Compound  Space group  Functional  Remark  Result
Sn2KRbSb2  P4mm, No. 99  r2SCAN  -  unit cell volume 234.0 Å³; number of formula units Z 1; volume per atom 39.00 Å³
Li2HgSiSe4  I-42m  r2SCAN  -  unit cell volume (16 atoms) 384.0 Å³; volume per atom 24.00 Å³
rock-salt yttrium bismuthide  Fm-3m, No. 225  PBEsol  -  unit-cell volume 242.5 Å³; number of formula units Z 4
Co3Fe2Si  P-3m1, No. 164  r2SCAN  -  unit-cell volume 133.4 Å³; number of atoms in the cell 12
PtNi  R-3m, No. 166  HSE06  -  conventional cell volume (hexagonal axes) 81.52 Å³; number of formula units Z 3
VTiS2  P-3m1, No. 164  MACE-MPA-0 (machine-learned potential)  -  conventional cell volume (4 atoms) 56.64 Å³
Ru3Nb2Al  P4/mmm, No. 123  PET-OMat-S (machine-learned potential)  -  unit cell volume 91.53 Å³; number of formula units Z 1
Pd2TeSeS2  P21, No. 4  PBEsol  -  unit-cell volume 259.9 Å³; number of formula units Z 2
Ag2Sr3S4  P63mc, No. 186  r2SCAN+rVV10  -  volume of the conventional unit cell 438.7 Å³; number of atoms in the cell 18
TiNi (nickel titanium)  P4/nmm, No. 129  r2SCAN  -  conventional cell volume 53.79 Å³; number of formula units Z 2; volume per atom 13.45 Å³
FeMg30SrO32  P4/mmm, No. 123  r2SCAN+U  -  volume of the unit cell 615.7 Å³; number of atoms in the cell 64
Al3Zr5C  P63/mcm, No. 193  PET-OMAD-S (machine-learned potential)  -  unit cell volume 327.0 Å³; number of formula units Z 2
Cd5Se4Te  I-4m2, No. 119  PET-MAD-S 1.6 (machine-learned potential)  -  volume of the unit cell 601.2 Å³; number of atoms in the cell 20
SrTiO3 (STO)  Amm2, No. 38  LDA  doubtful  unit cell volume (Z = 2) 115.1 Å³; volume per atom 11.51 Å³
SnGe2SiS8  P-4  r2SCAN  -  volume of the unit cell (12 atoms) 297.1 Å³
Nb2CIn MAX phase  P63/mmc  r2SCAN  -  volume of the conventional unit cell (Z = 2) 126.6 Å³; volume per atom 15.83 Å³
GeAs3S6  R3, No. 146  rev-vdW-DF2  -  unit cell volume (hexagonal axes) 719.4 Å³; number of formula units Z 3
AlCu2Ag  Pmm2, No. 25  PBEsol  -  cell volume 53.86 Å³; number of atoms in the cell 4
GaInSc4  P-6m2, No. 187  MACE-MPA-0 (machine-learned potential)  -  unit cell volume 132.5 Å³; number of atoms in the cell 6; volume per atom 22.08 Å³
ThK2IBr5  Cm, No. 8  HSE06+D3(BJ)  -  unit-cell volume (Z = 2) 702.1 Å³
ZnV3  Cmmm, No. 65  r2SCAN  -  volume of the conventional unit cell 107.1 Å³; number of atoms in the cell 8; volume per atom 13.39 Å³
Ga4CuIr3La2  P-4m2, No. 115  r2SCAN  -  conventional cell volume 188.4 Å³; number of atoms in the cell 10
IrSiTe  P21/c, No. 14  PBEsol  -  cell volume V 229.0 Å³; number of formula units Z 4
Cd2SSe  P-4m2, No. 115  PBE  -  cell volume (4 atoms) 111.6 Å³
Cu8AuNi2  C2/m, No. 12  EAM (force field)  -  conventional cell volume (Z = 2) 266.7 Å³
AcCsTe2  R-3m, No. 166  r2SCAN  -  unit cell volume (hexagonal axes) 560.6 Å³; number of atoms in the cell 12
Al2ZnCu4Zr  P4/mmm, No. 123  r2SCAN+SOC  -  volume of the conventional unit cell (Z = 1) 112.1 Å³
Mg4SSe2Te  R3m, No. 160  PET-OMat-S (machine-learned potential)  -  volume of the conventional unit cell (hexagonal axes) 664.1 Å³; number of formula units Z 3
AlZnNiSc  F-43m, No. 216  MACE-MPA-0 (machine-learned potential)  -  unit-cell volume 240.3 Å³; number of formula units Z 4
CuPt3  P4/mmm, No. 123  MACE-MPA-0 (machine-learned potential)  -  unit cell volume (Z = 1) 59.06 Å³
Pb2Zn2AsP2Sb  C2, No. 5  LDA  -  cell volume 414.3 Å³; number of atoms in the cell 16
ScRh3  Pm-3m  PET-OMAD-S (machine-learned potential)  -  conventional cell volume 57.90 Å³; number of formula units Z 1; volume per atom 14.47 Å³